formula, theory, unit-cell volume (16 atoms) [Å³]
Ti4SiC3 MAX phase, DFT (r2SCAN), 184.8